Computed values

When a Fe-for-Ir substitution in Ir3Si5 in P21/c is calculated with r²SCAN, against HSE06's band edges, the depth of the deepest CTL from the closest band edge is 0.08 eV.
We ran r²SCAN, against HSE06's band edges on interstitial Zn in BaZn2O3 in Immm and found that its depth of the deepest CTL from the closest band edge is 0.34 eV.
We ran r²SCAN+rVV10, against HSE06's band edges on H at an interstitial site in β-copper(I) iodide in P-3m1 and found that its depth of the deepest CTL from the closest band edge is 1.47 eV, its donor ionization energy ΔED from the conduction band edge is 2.42 eV, its acceptor ionization energy ΔEA from the valence band edge is 1.48 eV and its H⁺ interstitial formation energy at the valence band edge is 1.16 eV.